Simulation summary

MoW₅ (Cmmm) by r2SCAN+SOC → unit cell volume (12 atoms) 190.5 Å³
Ag₂Ba₂SeTe₂ (C2/m) by vdW-DF-cx → unit cell volume (Z = 2) 452.7 Å³, volume per atom 32.33 Å³